MgCuP (space group F-43m, No. 216), (110) slab, slab thickness = 8.2 Å; HSE06; surface electron affinity (EA) 2.88 eV
ordered CaSe0.8S0.2 (space group Immm, No. 71); r²SCAN+rVV10; average phonon frequency of the Ca atoms 181 1/cm; average phonon frequency of the Se atoms 133 1/cm; average phonon frequency of the S atoms 202 1/cm
layered double perovskite BaLaCo2O6, double counting: following, bands: r2scan, kelvin: 600; r²SCAN+DMFT at 600 K; spectral weight on magnetic ions normalised to the total at the poorer edge of the DMFT energy gap, assigned 0 if there is no gap or a broad band sets it 0.00 %
LiGaSe2 (space group P-4m2); PET-MAD-S 1.6+D3(BJ) (machine-learned potential); lowest q = 0 optical phonon frequency ν_opt (minus sign if imaginary) 79.15 1/cm; average lattice thermal conductivity at 300 K 18.67 W/m-K; 300 K lattice thermal conductivity (LTC) transverse to the c axis 22.66 W/m-K; κL,c(300 K) 10.70 W/m-K; average κL at 300 K (isotopically pure) 19.72 W/m-K
YFe2In (space group Pmma, No. 51); r²SCAN; ρλ along the worst axis 19.9 ×10⁻¹⁶ Ω m²; current spin polarization 49 %
potassium Kurrol's salt (KPO3) (space group P21/c, No. 14); r²SCAN shifted to the HSE06 gap; refractive index along the b axis at 589 nm 1.50; refractive index for 589 nm light polarised at an angle of 39° to the a-axis 1.51; refractive index at 589 nm at 50° to the c axis 1.53; vs measured: KPO3 (phase not stated): refractive index = 1.465 (at 589 nm, in the basal plane)
Mo3Te2Se4 (space group P-6m2, No. 187); r²SCAN and r²SCAN+rVV10; static dielectric constant 14.1
Ba6SbP2Cl3 (space group C2/m, No. 12); r²SCAN+rVV10; average volume of barium atoms by Bader partitioning 30.3 Å^3; average volume of antimony atoms by Bader partitioning 55.0 Å^3; average volume of phosphorus atoms by Bader partitioning 44.3 Å^3; average volume of chlorine atoms by Bader partitioning 37.0 Å^3
kagome metal CsTi3Bi5; revPBE; G (polycrystalline average) 10.2 GPa; Young's modulus of a randomly oriented polycrystal 26.0 GPa; isotropic Poisson's ratio 0.277; C11 66.4 GPa; C12 27.3 GPa; C13 7.2 GPa
Cs2In2(Te4O10)(TeO3)2 (space group P-1, No. 2); revTPSS; formation energy from the elements -1.30 eV per atom
Ta2RuTe4 (space group P-1, No. 2); r²SCAN+rVV10; atomic volume 26.2 Å³ per atom
RbRu2(P2O7)2 (space group P-1, No. 2); r²SCAN; nearest-neighbour P–O distance 1.50 Å; nearest-neighbour Ru–O distance 1.97 Å; nearest-neighbour Rb–O distance 2.63 Å
ordered TaW0.5Mo1.5 (space group P4/mmm, No. 123); PET-OMat-S (machine-learned potential); atomic volume 16.5 Å³ per atom
FeAuBrCl3 (space group P1, No. 1); HSE06; computed band gap Eg 2.48 eV
KBaSb (space group F-43m, No. 216); PET-OMat-S+D3(BJ) (machine-learned potential) (remark: without LO-TO splitting); top zone-centre optical mode 116 1/cm
srebrodolskite (Ca2Fe2O5), temperature: 300 K; r²SCAN+U; 50% thermal conductivity accumulation frequency at 100 nm grain size 77 1/cm; 90% thermal conductivity accumulation frequency at 100 nm grain size 316 1/cm
Gd3GaS6 (space group Cmc21); r²SCAN; maximum longitudinal piezoelectric strain coefficient 1.4 pC/N; maximum longitudinal piezoelectric constant e33 0.09 C/m2; largest thin-film transverse piezoelectric coefficient e31,f 0.22 C/m2; hydrostatic piezoelectric coefficient dh 1.2 pC/N; algebraically smallest principal piezoelectric strain constant under a polar-axis field -1.37 pC/N; largest shear component of the piezoelectric tensor dij 2.9 pC/N
TiPdCu (space group I4mm, No. 107); r²SCAN; Ti-site Vzz -0.07 ×10²¹ V/m²; quadrupole asymmetry parameter for titanium 0.00; magnitude of the Ti quadrupole coupling constant 0.388 MHz; highest ν_NQR(Ti) 0.083 MHz; Pd-site Vzz -4.61 ×10²¹ V/m²; quadrupole asymmetry parameter for palladium 0.00
Ca3Ga3TaSi2O14 (space group P321, No. 150); r²SCAN; density of states effective mass for electrons 0.91 m₀; conduction-band effective DOS at 300 K 2.2e+19 cm⁻³; E_CB2 − E_CB1 0.68 eV; hole effective mass 8.2 m₀; hole DOS effective mass 15 m₀; valence-band effective DOS at 300 K 1.5e+21 cm⁻³
Sr2Pt7 (space group R-3m, No. 166); r²SCAN; density of states at the Fermi level 0.45 per eV per atom
a-Si0.61Sr0.2Al0.19Ox; r²SCAN+rVV10 (remark: a learned potential made the glass); mean Born effective charge of aluminum 2.60 e; mean Born effective charge of oxygen -1.69 e; mean Born effective charge of silicon 3.10 e; mean Born effective charge of strontium 2.42 e
ScNbFe2 (space group Fm-3m, No. 225); r²SCAN; C_abs/V of a small sphere in water (400–700 nm) 11 μm²/μm³; C_abs/V of a small sphere in water (700–1350 nm) 3.9 μm²/μm³
Heusler LuCu2In (space group Fm-3m, No. 225); r²SCAN; free-carrier plasma energy without interband screening 5.30 eV; ħω of the lowest plasmon 13.76 eV; −Re(ε)/Im(ε) at a wavelength of 633 nm 0.07; solar-weighted absorptance of an optically thick sample 43 %; luminous transmittance T_lum for a 10 nm thin film 27 %; absorptive part ε2 of the interband dielectric function averaged from 800 to 2500 nm 20
RbLaTeBr2 (space group Cmcm, No. 63); r²SCAN+rVV10; E_above_hull 81 meV atom⁻¹; cohesive energy 4.09 eV per atom; crystal density 4.31 g/cm³; formation enthalpy with spin-orbit coupling -1.979 eV per atom
MnPtSe4 (space group P-1); PBEsol+DMFT; largest long-lived d-shell local moment in the paramagnetic state 3.596 μB; largest instantaneous d-electron local moment 3.786 μB
Nb5Si3 (space group I4/mcm); r²SCAN; G-modulus 113 GPa; elastic modulus 285 GPa; vs measured: Young's modulus = 330 GPa
Ba2PdAu4Ga3 (space group P-4m2); r²SCAN; average volume of barium atoms by Bader partitioning 25.3 Å^3; average volume of palladium atoms by Bader partitioning 21.1 Å^3; average volume of gold atoms by Bader partitioning 26.2 Å^3; average volume of gallium atoms by Bader partitioning 17.1 Å^3
Zn2GeSiN4 (space group I-4, No. 82), Al at the Ge position; r²SCAN with HSE06 band edges (remark: further charges may be stable); no. of unpaired electrons for defect charge 0 1; no. of unpaired electrons for defect charge -1 0.00
In8Sn3Bi2 (space group C2/m, No. 12); r²SCAN; density of states at the Fermi level 0.47 per eV per atom
Sc4NiCu2Zn (space group R-3m); r²SCAN; mean Bader charge on scandium atoms 1.48 e; mean Bader charge on nickel atoms -1.77 e; mean Bader charge on copper atoms -1.43 e; mean Bader charge on zinc atoms -1.28 e
Y3Rh5Si2 (space group P4/mbm, No. 127); r²SCAN (remark: metallic, and in good metals electrons carry most of the heat); ratio of bulk modulus to shear modulus 2.08; longitudinal elastic wave velocity (vl) 5.41 km/s; shear-wave speed cs 2.93 km/s; mean sound speed 3.26 km/s; TD 375 K; amorphous limit of the lattice thermal conductivity 0.93 W/m-K
Cu2Au4O3 (space group P42/nnm); r²SCAN; atomic volume 15.9 Å³ per atom